When the AgInS2(103)/AgAlS2(103) interface is calculated with r²SCAN+rVV10 (remark: not checked against measurements), the valence offset (film less substrate) is 0.30 eV and the conduction offset (film less substrate) is -1.43 eV.
We ran r2SCAN on BaTm2O4 (#62) (calculated at 600 K) and found that its lattice thermal conductivity (a) is 2.8 W/(m K), its lattice thermal conductivity (b) is 5.3 W/(m K) and its lattice thermal conductivity (c) is 2.5 W/(m K).
We ran PBEsol on the (010) face of Mn3Ru2CoAs3 (#38) (22.0 Å thick) and found that its magnetic moment is 1.26 μB/atom.
We ran r2SCAN on the 193Ir Mössbauer resonance in Zr2CoIr2CuAl2 (#115) and found that its mean isomer shift against Ir metal is 1.25 mm/s.
When Ba13In2 (#2) is calculated with r2SCAN, the elastic constant (C11) is 17.7 GPa, the elastic constant (C12) is 5.6 GPa, the elastic constant (C13) is 4.8 GPa, the elastic constant (C22) is 16.8 GPa, the elastic constant (C23) is 6.4 GPa and the elastic constant (C33) is 19.2 GPa.
We ran r²SCAN+U shifted to the HSE06 gap on NaCeNiF6 (P-31c) and found that its onset of direct absorption at 1 per μm is 6.22 eV, its computed onset above band gap is 1.82 eV, its onset of direct absorption at 10 per μm is 6.71 eV, its direct absorption at 589 nm is 0.00 per μm and its efficiency of an ideal solar cell 0.5 μm thick by direct absorption is 0.0 %.
We ran r2SCAN on ordered MgHf0.5Zr0.5 (#99) and found that its nearest neighbours (Hf–Hf) is 3.07 Å, its nearest neighbours (Mg–Mg) is 3.07 Å and its nearest neighbours (Zr–Zr) is 3.07 Å.
When Li2IrSi3 (#194) is calculated with r2SCAN, the resistivity at 300 K is 32.0 μΩ cm.